DFT results

| formula | space group | system | method | average distance between Sc and its 6 nearest neighbours [Å] | average distance between La and its 6 nearest neighbours [Å] |
|---|---|---|---|---|---|
| La1 P4 Sc1 Zr2 | P2/m, no. 10 | 1 + 1 superlattice | DFT (r2SCAN) | 2.758 | 2.855 |